Task: estimate the r2SCAN+rVV10 result for orthorhombic Br2Cl2Nb (space group Immm).
Answer: hole mass (along a) 10 m_e